Computed values

According to DFT (r2SCAN), Li2AgPaS4 (space group P2/m) has a mean atoms-in-molecules (AIM) basin volume for Li of 3.9 Å³, a mean atoms-in-molecules (AIM) basin volume for Ag of 18.1 Å³, a mean atoms-in-molecules (AIM) basin volume for Pa of 18.5 Å³ and a mean atoms-in-molecules (AIM) basin volume for S of 28.3 Å³.
At the DFT (r2SCAN) level, HfRu2Zn (space group P4/mmm) shows a local magnetic moment on Hf of -0.05 Bohr magnetons and a local magnetic moment on Ru of 0.34 Bohr magnetons.